Task: estimate the r2SCAN result for orthorhombic MnFe2 (space group Cmcm, no. 63) (-1.2% biaxial strain in the (100) plane).
Answer: lattice constant a 2.467 Å, lattice constant b 12.55 Å, lattice constant c 3.824 Å, density 9.346 g/cm³, mean distance to the nearest neighbour 2.372 Å and shortest distance from Mn to its first shell of neighbours 2.371 Å